{"compound": "Nb", "space_group": "Im-3m, cubic", "method": "GFN1-xTB (tight binding)", "cell volume [Å³]": 38.16, "number of atoms in the cell": 2}
{"compound": "GdNiGe3", "space_group": "Cmmm, orthorhombic", "method": "DFT-r2SCAN", "cell volume (20 atoms) [Å³]": 361.4}
{"compound": "MgSi", "space_group": "P21/m", "method": "PET-OMat-S (machine-learned potential)", "cell volume [Å³]": 76.44, "number of atoms in the cell": 4}
{"compound": "Ba2ScTaO6", "space_group": "Fm-3m", "method": "MACE-MPA-0 (machine-learned potential)", "cell volume (Z = 4) [Å³]": 575.0}
{"compound": "beta-B2HfO5", "method": "DFT-PBE", "cell volume (32 atoms) [Å³]": 276.9, "volume per atom [Å³]": 8.652}
{"compound": "åkermanite (Ca2MgSi2O7)", "method": "revPBE", "cell volume (24 atoms) [Å³]": 324.7}
{"compound": "Cr9O14", "space_group": "R32, rhombohedral", "method": "r²SCAN+U", "cell volume (hexagonal axes) [Å³]": 1466, "number of formula units Z": 6}
{"compound": "Nd2Te3", "space_group": "Pnma, orthorhombic", "method": "HSEsol", "cell volume (Z = 4) [Å³]": 631.6}
{"compound": "Y8Al15TcN24", "space_group": "P1, triclinic", "method": "r²SCANh", "cell volume [Å³]": 595.7, "number of atoms in the cell": 48}
{"compound": "ScMgRuCu", "space_group": "F-43m, cubic", "method": "DFT-r2SCAN", "cell volume [Å³]": 251.2, "number of atoms in the cell": 16}
{"compound": "HRhTe2", "space_group": "Pmn21", "method": "rVV10", "cell volume (8 atoms) [Å³]": 183.7}
{"compound": "CdSnGeAsP", "space_group": "P1", "method": "DFT-r2SCAN", "cell volume (Z = 1) [Å³]": 120.7}
{"compound": "InGa3Te2Se2", "space_group": "Cm, monoclinic", "method": "r²SCAN+D3(BJ)", "cell volume [Å³]": 460.2, "number of formula units Z": 2}
{"compound": "Nb2WMo", "space_group": "Cmm2", "method": "MS-PBEl", "cell volume [Å³]": 133.1, "number of formula units Z": 2}
{"compound": "Fe3GeC", "space_group": "Cmcm, orthorhombic", "method": "DFT-r2SCAN", "cell volume [Å³]": 216.4, "number of atoms in the cell": 20}
{"compound": "Ag2InSn", "space_group": "Amm2, orthorhombic", "method": "DFT-r2SCAN", "cell volume [Å³]": 172.8, "number of formula units Z": 2}
{"compound": "YMn2Cu", "space_group": "R3m, rhombohedral", "method": "BEEF-vdW", "cell volume (hexagonal axes) [Å³]": 201.5, "number of atoms in the cell": 12}
{"compound": "Mg2Pd3Zn4", "space_group": "C2/m, monoclinic", "method": "DFT-PBEsol", "cell volume (18 atoms) [Å³]": 262.8}
{"compound": "TiBiSc2O6", "space_group": "R3, rhombohedral", "method": "PET-OMat-S (machine-learned potential)", "cell volume (hexagonal axes, Z = 3) [Å³]": 381.8}
{"compound": "hR24-WB3", "space_group": "R-3m", "method": "SG4", "cell volume (hexagonal axes) [Å³]": 217.5, "number of atoms in the cell": 24}
{"compound": "BaPtAs2", "space_group": "P2/m, monoclinic", "method": "DFT-r2SCAN", "cell volume (4 atoms) [Å³]": 102.1, "volume per atom [Å³]": 25.52}
{"compound": "TaNbTe2", "space_group": "P-62m, hexagonal", "method": "OFR2", "cell volume [Å³]": 253.8, "number of formula units Z": 3}
{"compound": "Sn4S6TeSe", "space_group": "P3m1, trigonal", "method": "MACE-MPA-0+D3(BJ) (machine-learned potential)", "cell volume [Å³]": 285.0, "number of formula units Z": 1}
{"compound": "Sn3Ge3Se5Te", "space_group": "P3m1, trigonal", "method": "DFT-PBEsol", "cell volume (Z = 1) [Å³]": 295.3}
{"compound": "CsGaSe2", "space_group": "C2/c, monoclinic", "method": "DFT-PBEsol", "cell volume (Z = 4) [Å³]": 532.3}
{"compound": "HfSn2GeO8", "space_group": "Immm", "method": "DFT-r2SCAN", "cell volume [Å³]": 277.1, "number of atoms in the cell": 24, "volume per atom [Å³]": 11.55}
{"compound": "Sc2Mg", "space_group": "P6_3/mmc, hexagonal", "method": "DFT-r2SCAN", "cell volume (6 atoms) [Å³]": 145.2, "volume per atom [Å³]": 24.20}
{"compound": "NaLi3Cl2I2", "space_group": "C2, monoclinic", "method": "PET-MAD-S 1.6 (machine-learned potential)", "cell volume [Å³]": 446.8, "number of atoms in the cell": 16}
{"compound": "Sr4Ir4AlGaSi2", "space_group": "I4mm, tetragonal", "method": "DFT-PBEsol", "cell volume [Å³]": 544.1, "number of atoms in the cell": 24}
{"compound": "SrAcFeTaO6", "space_group": "P1, triclinic", "method": "r²SCAN+U", "cell volume (Z = 1) [Å³]": 132.6}
{"compound": "CsKC2", "space_group": "Pnma", "method": "DFT-PBEsol", "cell volume [Å³]": 421.0, "number of atoms in the cell": 16}
{"compound": "Cs2RbCl2", "space_group": "R-3m, rhombohedral", "method": "rev-vdW-DF2", "cell volume (hexagonal axes) [Å³]": 753.6, "number of atoms in the cell": 15, "volume per atom [Å³]": 50.24}